Computed values

| formula | symmetry | functional | plasma frequency ωp (r²SCAN, with any spin-orbit correction) [eV] |
|---|---|---|---|
| Hf2GeC | P63/mmc | the bands' velocities (r2SCAN, with PBEsol's spin-orbit correction) | 4.80 |